- Pt2ZnAl2 (space group No. 164): r2SCAN meta-GGA ε_2 at 3 eV excluding the intraband (Drude) term 10, ε_2 at 5 eV excluding the intraband (Drude) term 6.8
- ScRhPt6 (space group P4/mmm): r2SCAN meta-GGA ε_2 at 0.5 eV excluding the intraband (Drude) term 101, ε_2 at 0.75 eV excluding the intraband (Drude) term 73, ε_2 at 1 eV excluding the intraband (Drude) term 52, ε_2 at 1.25 eV excluding the intraband (Drude) term 37, ε_2 at 1.5 eV excluding the intraband (Drude) term 33, ε_2 at 2 eV excluding the intraband (Drude) term 30
- Nb3MoCo2 (space group No. 42): r2SCAN meta-GGA ε_2 at 0.5 eV excluding the intraband (Drude) term 118, ε_2 at 0.75 eV excluding the intraband (Drude) term 71, ε_2 at 1 eV excluding the intraband (Drude) term 57, ε_2 at 1.25 eV excluding the intraband (Drude) term 47, ε_2 at 1.5 eV excluding the intraband (Drude) term 44, ε_2 at 2 eV excluding the intraband (Drude) term 34
- SrLaRh2N2 (space group No. 115): r2SCAN meta-GGA ε_2 at 3 eV excluding the intraband (Drude) term 6.7, ε_2 at 5 eV excluding the intraband (Drude) term 5.0
- Hf2PdZn3 (space group No. 69): r2SCAN meta-GGA ε_2 at 0.5 eV excluding the intraband (Drude) term 48, ε_2 at 0.75 eV excluding the intraband (Drude) term 28, ε_2 at 1 eV excluding the intraband (Drude) term 23, ε_2 at 1.25 eV excluding the intraband (Drude) term 24, ε_2 at 1.5 eV excluding the intraband (Drude) term 21, ε_2 at 2 eV excluding the intraband (Drude) term 21
- Li3Au3In2 (space group No. 160): r2SCAN meta-GGA ε_2 at 3 eV excluding the intraband (Drude) term 7.9, ε_2 at 5 eV excluding the intraband (Drude) term 4.8
- TaTcSi (space group No. 189): r2SCAN meta-GGA ε_2 at 0.5 eV excluding the intraband (Drude) term 49, ε_2 at 0.75 eV excluding the intraband (Drude) term 42, ε_2 at 1 eV excluding the intraband (Drude) term 33, ε_2 at 1.25 eV excluding the intraband (Drude) term 19, ε_2 at 1.5 eV excluding the intraband (Drude) term 15, ε_2 at 2 eV excluding the intraband (Drude) term 24
- Ta3Nb2Au (space group P4/mmm): r2SCAN meta-GGA ε_2 at 0.5 eV excluding the intraband (Drude) term 123, ε_2 at 0.75 eV excluding the intraband (Drude) term 76, ε_2 at 1 eV excluding the intraband (Drude) term 47, ε_2 at 1.25 eV excluding the intraband (Drude) term 34, ε_2 at 1.5 eV excluding the intraband (Drude) term 26, ε_2 at 2 eV excluding the intraband (Drude) term 16
- LaMg2Al (space group Cmcm): r2SCAN meta-GGA ε_2 at 0.5 eV excluding the intraband (Drude) term 36, ε_2 at 0.75 eV excluding the intraband (Drude) term 40, ε_2 at 1 eV excluding the intraband (Drude) term 37, ε_2 at 1.25 eV excluding the intraband (Drude) term 44, ε_2 at 1.5 eV excluding the intraband (Drude) term 40, ε_2 at 2 eV excluding the intraband (Drude) term 26
- TiVMo6 (space group No. 123): r2SCAN meta-GGA ε_2 at 0.5 eV excluding the intraband (Drude) term 73, ε_2 at 0.75 eV excluding the intraband (Drude) term 47, ε_2 at 1 eV excluding the intraband (Drude) term 40, ε_2 at 1.25 eV excluding the intraband (Drude) term 37, ε_2 at 1.5 eV excluding the intraband (Drude) term 34, ε_2 at 2 eV excluding the intraband (Drude) term 29
- Y8SnGe3Te4 (space group No. 166): r²SCAN+rVV10 ε_2 at 3 eV excluding the intraband (Drude) term 9.1, ε_2 at 5 eV excluding the intraband (Drude) term 9.8
- UNiSb2 (space group P4/nmm): r2SCAN meta-GGA ε_2 at 3 eV excluding the intraband (Drude) term 13, ε_2 at 5 eV excluding the intraband (Drude) term 9.7
- IrPdGe2 (space group No. 31): r2SCAN meta-GGA ε_2 at 3 eV excluding the intraband (Drude) term 17, ε_2 at 5 eV excluding the intraband (Drude) term 13
- Ag2Au3In2 (space group C2/m): r2SCAN meta-GGA ε_2 at 0.5 eV excluding the intraband (Drude) term 72, ε_2 at 0.75 eV excluding the intraband (Drude) term 47, ε_2 at 1 eV excluding the intraband (Drude) term 30, ε_2 at 1.25 eV excluding the intraband (Drude) term 24, ε_2 at 1.5 eV excluding the intraband (Drude) term 21, ε_2 at 2 eV excluding the intraband (Drude) term 12
- Hf6Rh7Al16 (space group No. 225): r2SCAN meta-GGA ε_2 at 3 eV excluding the intraband (Drude) term 14, ε_2 at 5 eV excluding the intraband (Drude) term 9.8
- ordered Zr0.2Ti0.8Co (space group No. 123): r2SCAN meta-GGA ε_2 at 0.5 eV excluding the intraband (Drude) term 44, ε_2 at 0.75 eV excluding the intraband (Drude) term 27, ε_2 at 1 eV excluding the intraband (Drude) term 13, ε_2 at 1.25 eV excluding the intraband (Drude) term 11, ε_2 at 1.5 eV excluding the intraband (Drude) term 15, ε_2 at 2 eV excluding the intraband (Drude) term 20
- CaAgAu2Zn4 (space group R-3m): r2SCAN meta-GGA ε_2 at 0.5 eV excluding the intraband (Drude) term 73, ε_2 at 0.75 eV excluding the intraband (Drude) term 54, ε_2 at 1 eV excluding the intraband (Drude) term 31, ε_2 at 1.25 eV excluding the intraband (Drude) term 23, ε_2 at 1.5 eV excluding the intraband (Drude) term 18, ε_2 at 2 eV excluding the intraband (Drude) term 14
- Ho3InN (space group No. 221): r2SCAN meta-GGA ε_2 at 3 eV excluding the intraband (Drude) term 14, ε_2 at 5 eV excluding the intraband (Drude) term 8.6
- Na2CuSe2 (space group No. 36): r2SCAN meta-GGA ε_2 at 0.5 eV excluding the intraband (Drude) term 13, ε_2 at 0.75 eV excluding the intraband (Drude) term 12, ε_2 at 1 eV excluding the intraband (Drude) term 5.1, ε_2 at 1.25 eV excluding the intraband (Drude) term 2.0, ε_2 at 1.5 eV excluding the intraband (Drude) term 0.84, ε_2 at 2 eV excluding the intraband (Drude) term 2.6
- Sn2Bi2Po5 (space group No. 164): r²SCAN+rVV10 ε_2 at 0.5 eV excluding the intraband (Drude) term 17, ε_2 at 0.75 eV excluding the intraband (Drude) term 35, ε_2 at 1 eV excluding the intraband (Drude) term 80, ε_2 at 1.25 eV excluding the intraband (Drude) term 109, ε_2 at 1.5 eV excluding the intraband (Drude) term 93, ε_2 at 2 eV excluding the intraband (Drude) term 40
- Ti4Pd5Zn (space group No. 123): r2SCAN meta-GGA ε_2 at 0.5 eV excluding the intraband (Drude) term 69, ε_2 at 0.75 eV excluding the intraband (Drude) term 46, ε_2 at 1 eV excluding the intraband (Drude) term 38, ε_2 at 1.25 eV excluding the intraband (Drude) term 33, ε_2 at 1.5 eV excluding the intraband (Drude) term 25, ε_2 at 2 eV excluding the intraband (Drude) term 16
- SrRhAsF (space group No. 129): r2SCAN meta-GGA ε_2 at 0.5 eV excluding the intraband (Drude) term 7.1, ε_2 at 0.75 eV excluding the intraband (Drude) term 7.4, ε_2 at 1 eV excluding the intraband (Drude) term 7.7, ε_2 at 1.25 eV excluding the intraband (Drude) term 2.7, ε_2 at 1.5 eV excluding the intraband (Drude) term 2.3, ε_2 at 2 eV excluding the intraband (Drude) term 4.3
- CaRh4Si2 (space group No. 136): r2SCAN meta-GGA ε_2 at 0.5 eV excluding the intraband (Drude) term 63, ε_2 at 0.75 eV excluding the intraband (Drude) term 41, ε_2 at 1 eV excluding the intraband (Drude) term 39, ε_2 at 1.25 eV excluding the intraband (Drude) term 28, ε_2 at 1.5 eV excluding the intraband (Drude) term 26, ε_2 at 2 eV excluding the intraband (Drude) term 24
- PdGeTe4 (space group No. 10): r²SCAN+rVV10 ε_2 at 0.5 eV excluding the intraband (Drude) term 89, ε_2 at 0.75 eV excluding the intraband (Drude) term 78, ε_2 at 1 eV excluding the intraband (Drude) term 82, ε_2 at 1.25 eV excluding the intraband (Drude) term 62, ε_2 at 1.5 eV excluding the intraband (Drude) term 43, ε_2 at 2 eV excluding the intraband (Drude) term 19
- La2IrPdSi4 (space group No. 38): r2SCAN meta-GGA ε_2 at 3 eV excluding the intraband (Drude) term 11, ε_2 at 5 eV excluding the intraband (Drude) term 8.8
- GaSbS (space group No. 36): r²SCAN+rVV10 ε_2 at 0.5 eV excluding the intraband (Drude) term 4.9, ε_2 at 0.75 eV excluding the intraband (Drude) term 17, ε_2 at 1 eV excluding the intraband (Drude) term 6.3, ε_2 at 1.25 eV excluding the intraband (Drude) term 3.0, ε_2 at 1.5 eV excluding the intraband (Drude) term 2.2, ε_2 at 2 eV excluding the intraband (Drude) term 2.1
- Mo2N (space group I41/amd): r2SCAN meta-GGA ε_2 at 0.5 eV excluding the intraband (Drude) term 116, ε_2 at 0.75 eV excluding the intraband (Drude) term 52, ε_2 at 1 eV excluding the intraband (Drude) term 28, ε_2 at 1.25 eV excluding the intraband (Drude) term 26, ε_2 at 1.5 eV excluding the intraband (Drude) term 25, ε_2 at 2 eV excluding the intraband (Drude) term 25
- La2Pd3PtGa4 (space group P-4m2): r2SCAN meta-GGA ε_2 at 0.5 eV excluding the intraband (Drude) term 98, ε_2 at 0.75 eV excluding the intraband (Drude) term 56, ε_2 at 1 eV excluding the intraband (Drude) term 35, ε_2 at 1.25 eV excluding the intraband (Drude) term 23, ε_2 at 1.5 eV excluding the intraband (Drude) term 17, ε_2 at 2 eV excluding the intraband (Drude) term 14
- OsO2 (space group No. 205): r2SCAN meta-GGA ε_2 at 3 eV excluding the intraband (Drude) term 0.24, ε_2 at 5 eV excluding the intraband (Drude) term 6.5
- ZrFe4In (space group No. 216): r2SCAN meta-GGA ε_2 at 0.5 eV excluding the intraband (Drude) term 112, ε_2 at 0.75 eV excluding the intraband (Drude) term 75, ε_2 at 1 eV excluding the intraband (Drude) term 34, ε_2 at 1.25 eV excluding the intraband (Drude) term 28, ε_2 at 1.5 eV excluding the intraband (Drude) term 23, ε_2 at 2 eV excluding the intraband (Drude) term 28
- Ag2SnSe2 (space group No. 166): r2SCAN meta-GGA ε_2 at 3 eV excluding the intraband (Drude) term 21, ε_2 at 5 eV excluding the intraband (Drude) term 6.5
- NbNi4Ag (space group No. 216): r2SCAN meta-GGA ε_2 at 0.5 eV excluding the intraband (Drude) term 106, ε_2 at 0.75 eV excluding the intraband (Drude) term 95, ε_2 at 1 eV excluding the intraband (Drude) term 50, ε_2 at 1.25 eV excluding the intraband (Drude) term 53, ε_2 at 1.5 eV excluding the intraband (Drude) term 41, ε_2 at 2 eV excluding the intraband (Drude) term 22